Computed values

Va_Ca (q = 0) in CaNi4O8 (space group R-3m, rhombohedral) (Ca-rich regime) was studied in r2SCAN+U, where its change in net magnetic moment equals 0.0 μ_B. Within DFT-r2SCAN, a neutral Zn vacancy in MgZn3S4 (space group P-43m) (Zn-rich) is found to have a change in net magnetic moment of 0.0 μ_B. Va_Ti (q = 0) in geikielite (magnesium titanium trioxide) (space group R-3, rhombohedral) (Ti-rich regime) was studied in DFT-r2SCAN, where its change in net magnetic moment equals 0.0 μ_B. Within r2SCAN+U, Va_O (q = 0) in rhombohedral bismuth iron oxide (O-rich regime) is found to have a change in net magnetic moment of 2 μ_B.